Computed values

crystal  symmetry  functional  softest optical mode frequency at q = 0 (negative if unstable) [1/cm]  directionally averaged lattice thermal conductivity κL at 300 K [W/(m·K)]  lattice thermal conductivity (κxx + κyy + κzz)/3 at 300 K with one isotope per element [W/(m·K)]
orthorhombic GaAl3P2As2  Pmm2  DFT (PBEsol)  77.12  32.31  32.62